PBEsol predicts that tetragonal MgHf2In in P4/mmm has a volume of the unit cell (4 atoms) of 82.71 Å³.
r2SCAN gives K2CoH6 in I4/mmm a volume of the unit cell of 254.7 Å³ and a number of atoms in the cell of 18.